First-principles data

Sr3CaPt6Zn2 in R3m by r2SCAN meta-GGA → cell volume (hexagonal axes, 36 atoms) 701.1 Å³
monoclinic CrTa₄ZrB₆ in P2/m by OFR2 → cell volume V (12 atoms) 142.1 Å³
Sb2As2Se3Te3 in R3m by rev-vdW-DF2 → unit cell volume (hexagonal axes, 30 atoms) 828.6 Å³
Ru2Pt in P-3m1 by DFT (PBEsol) → cell volume V 41.81 Å³, number of formula units Z 1, volume per atom 13.94 Å³
orthorhombic ScTc₄Ge₂ in Pnnm by DFT (PBEsol) → volume of the conventional unit cell (Z = 2) 217.3 Å³, volume per atom 15.52 Å³
cubic Ta₃Ru in Pm3̄n by HSE03 → conventional cell volume (8 atoms) 134.3 Å³
tetragonal SrLaAsSe in P4/mmm by r²SCAN+rVV10 → volume of the unit cell 119.3 Å³, number of atoms in the cell 4
HfTi2Mn in F-43m by r2SCAN meta-GGA → unit-cell volume (16 atoms) 285.0 Å³
Ba2BC2N2(CN) in Cm by r2SCAN meta-GGA → cell volume V (18 atoms) 343.1 Å³
monoclinic BaSr₄O₅ in C2/m by DFT (PBEsol) → cell volume V 351.4 Å³, number of atoms in the cell 20, volume per atom 17.57 Å³
MoSTe in F-43m by revPBE → cell volume 1129 Å³, number of formula units Z 16, volume per atom 23.52 Å³
ZnAlSbTe in R3m by DFT (PBEsol) → cell volume V (hexagonal axes, Z = 3) 342.8 Å³, volume per atom 28.56 Å³
Nb2VPd9 in P4/mmm by r2SCAN meta-GGA → unit-cell volume 182.4 Å³, number of atoms in the cell 12
monoclinic MgPd₅P₄ in P2₁/c by r²SCAN+rVV10 → cell volume (80 atoms) 1257 Å³
hexagonal NbNiCuAl in P6₃mc by vdW-DF3-opt1 → conventional cell volume (8 atoms) 109.3 Å³
monoclinic Ba₂GeSe₂S₂ in P2₁/m by MACE-MPA-0 (machine-learned potential) → unit cell volume (14 atoms) 428.7 Å³
orthorhombic CsCNS in Pnma by MACE-MPA-0+D3(BJ) (machine-learned potential) → unit cell volume (16 atoms) 419.8 Å³
cubic V₃Rh in Pm3̄n by r2SCAN meta-GGA → cell volume 106.9 Å³, number of atoms in the cell 8
tetragonal Ta₂Ge₃ in I4/mmm by optPBE-vdW → unit cell volume (Z = 2) 168.8 Å³
triclinic Zn₂SnGeP₄ in P1 by SevenNet-l3i5+D3(BJ) (machine-learned potential) → conventional cell volume (24 atoms) 504.2 Å³
monoclinic NbMoPt₂ in Pm by r2SCAN meta-GGA → volume of the unit cell (Z = 2) 126.3 Å³
tetragonal Zn₃Cu in I4/mmm by HSE06 hybrid DFT → cell volume V 110.0 Å³, number of formula units Z 2, volume per atom 13.75 Å³
rhombohedral Cd₅Be₂Se₂Te₅ in R3m by DFT (PBEsol) → cell volume (hexagonal axes, 42 atoms) 1220 Å³
hcp Mg by MEAM (force field) → unit cell volume 46.35 Å³, number of atoms in the cell 2, volume per atom 23.17 Å³